ScVAs2Br2 (Pm) by MACE-MPA-0+D3(BJ) (machine-learned potential) -> volume of the conventional unit cell (6 atoms) 141.2 Å³
NaWO2N (P2_12_12_1) by HSE06+D3 -> volume of the conventional unit cell 226.4 Å³, number of formula units Z 4
pyrophanite (manganese titanate) by LAK -> conventional cell volume (hexagonal axes) 332.3 Å³, number of atoms in the cell 30
YLuRu4Ge2Si2 (Amm2) by HSE06 hybrid DFT -> conventional cell volume 335.2 Å³, number of atoms in the cell 20
CsInBr2 (C2/c) by DFT-LDA (remark: doubtful: it relaxed to a cell whose proportions differ from the given one's by over 8%) -> conventional cell volume 574.2 Å³, number of formula units Z 4
TiW2B4C (P6_3/mmc) by r2SCAN meta-GGA -> unit cell volume (Z = 2) 144.5 Å³
lithium hexafluorobismuthate (LiBiF6) (R-3) by DFT (PBE) -> unit cell volume (hexagonal axes, Z = 3) 366.5 Å³
Pb2CuO2F2 (I4/mmm) by vdW-DF2 -> unit cell volume 223.8 Å³, number of atoms in the cell 14